Computed values

Formula & Symmetry & Functional & Result \\
\hline
tetragonal Sc₂AlN₃ (scandium aluminum nitride) & I4/mmm & PET-OMAD-S (machine-learned potential) & unit cell volume 123.9 Å³; number of formula units Z 2 \\
Te2SO7 & Pmn21 & r2SCAN+D4 & cell volume V 287.8 Å³; number of atoms in the cell 20 \\
monoclinic Nb-Ta-Mo compound Nb₂TaMo₃ & P2/m & SevenNet-0 (machine-learned potential) & cell volume V (Z = 1) 101.9 Å³; volume per atom 16.99 Å³ \\
orthorhombic SrPrCuSe₃ (strontium praseodymium copper selenide) & Pnma & r²SCAN & unit cell volume (24 atoms) 626.9 Å³; volume per atom 26.12 Å³ \\
tetragonal Ti₄Se₅ (titanium selenide) & I4/m & HSE & conventional cell volume 331.2 Å³; number of formula units Z 2 \\
hexagonal Ti-Ru-Al compound TiRuAl & P-62m & MACE-MPA-0 (machine-learned potential) & unit cell volume 134.7 Å³; number of atoms in the cell 9 \\
tetragonal Sr₂ZrAu₃Sb₄ (strontium zirconium gold antimonide) & P-4m2 & optPBE-vdW & unit cell volume (Z = 1) 270.8 Å³ \\
tetragonal PbSn₄Se₅ (lead tin selenide) & I4/mmm & PET-MAD-S 1.6 (machine-learned potential) & cell volume V (20 atoms) 557.3 Å³ \\
tetragonal Br₂F₂PbTl₂ & I4/mmm & r2SCAN+rVV10 & unit cell volume (14 atoms) 378.3 Å³ \\
monoclinic Bi₂O₂S₃Sr₂ & C2/m & MACE-MPA-0 (machine-learned potential) & conventional cell volume (18 atoms) 425.3 Å³ \\
trigonal Al-Cu compound Al₂Cu & P-3m1 & r²SCAN & unit cell volume 42.77 Å³; number of atoms in the cell 3; volume per atom 14.26 Å³ \\
B1 calcia & - & PBE+D3 & volume of the unit cell 110.6 Å³; number of atoms in the cell 8 \\